Calculated properties

| compound | space group | method | chromium 3d density of states at the Fermi energy per eV per chromium atom | manganese 3d density of states at the Fermi energy per eV per manganese atom | germanium 4s density of states at the Fermi energy per eV per germanium atom | germanium 4p density of states at the Fermi energy per eV per germanium atom |
|---|---|---|---|---|---|---|
| CrMn3Ge | Cm | DFT (r2SCAN) | 0.71 | 0.59 | 0.031 | 0.30 |